First-principles data

Q: What does r2SCAN give for the 1s core orbital of oxygen in R-Nb$_{2}$O$_{5}$ (reference: IrO2, in space group 136)?
A: The binding energy relative to the valence band maximum is 528.13 eV, the core-level shift is -1.87 eV, the initial-state core-level shift is -3.13 eV and the final-state screening contribution to the chemical shift is 1.26 eV.

Task: estimate the r2SCAN+rVV10 result for YSb(100) (Fm-3m) on a BaAgP(10-10) (P6$_{3}$/mmc) substrate.
Answer: minimum interfacial distance 2.89 Å and interface dipole Δ 0.35 eV

Task: estimate the r2SCAN+SOC result for lanthanum silver selenide (La$_{5}$AgSe$_{8}$) in I-4.
Answer: undoped electrical conductivity over relaxation time along the a axis at 900 K 0.00026 ×10¹⁸ per Ω m s and conductivity-to-relaxation-time ratio (undoped, c direction, 900 K) 8.4e-05 ×10¹⁸ per Ω m s

Q: What does r2SCAN give for intermetallic Sr$_{2}$Mg$_{7}$ in R-3m?
A: The Sr 4d projected DOS at the Fermi level (states/eV per Sr atom) is 1.02.

Task: estimate the HSE06 result for zinc manganese fluoride (ZnMnF$_{5}$) in C2/c.
Answer: ion-clamped dielectric constant 2.40, index of refraction 1.55, double refraction 0.116, normal-incidence reflectivity from ε$_{∞}$ 0.046 and high-frequency polarizability α$_{∞}$ 6.71 Å³ per formula unit

Q: What does PBE0 give for chalcopyrite ZnSiP$_{2}$ in I-42d (at 5 gigapascals)?
A: The theoretical smallest valence-to-conduction band gap at the same k-point is 2.539 eV.
Experiment gives ZnSiP2 (chalcopyrite, I-42d) at ambient pressure a smallest direct gap of 2.98 eV (A transition, pseudodirect material).

Q: What does r2SCAN+rVV10 give for TlSnCl3 in R-3?
A: The nearest-neighbour bond length d(Sn–Cl) is 2.59 Å and the nearest-neighbour bond length d(Tl–Cl) is 3.14 Å.

Q: What does HSE06 give for the antimony-zinc pair (Sb$_{\mathrm{Si}}$–Zn$_{\mathrm{Si}}$) in diamond cubic Si (remark: shallow levels aren't counted)?
A: The max. stable charge state is 0 e and the lower limit of the stable charge-state range is -1 e.

Q: What does r2SCAN give for barium chromium nitride (Ba$_{3}$CrN$_{3}$) in Cmcm?
A: The average net Bader charge per Ba atom is 1.23 e, the average net Bader charge per Cr atom is 1.09 e and the average net Bader charge per N atom is -1.59 e.

Q: What does r2SCAN+rVV10 give for a neutral Te vacancy in WTe2 in Pmn21 (site 2a at 0 0.66 0.09, Te-rich)?
A: The unrelaxed defect formation energy is 2.66 eV and the change in net magnetisation is 0.0 μB.

Q: What does optPBE-vdW give for cesium potassium chromium telluride (CsK$_{2}$Cr$_{3}$Te$_{6}$) in C2/m (spin-polarized, FM) (remark: doubtful: it includes the strain energy of another functional's geometry)?
A: The formation energy is -0.6 eV per atom.

Task: estimate the r2SCAN+rVV10 result for cesium sodium zirconium chloride (CsNaZrCl$_{6}$) in P-31c.
Answer: effective mass of electrons in the (001) plane 13 mₑ and electron effective mass along c 19 mₑ